DFT (LDA) predicts that Mg2Cd2HgSeTe4 in No. 5 (remark: doubtful: it includes the strain energy of another functional's geometry) has a Cd4HgSeTe4–Mg4HgSeTe4 mixing energy (I-4 endmembers as reference) of 1.406 meV/atom.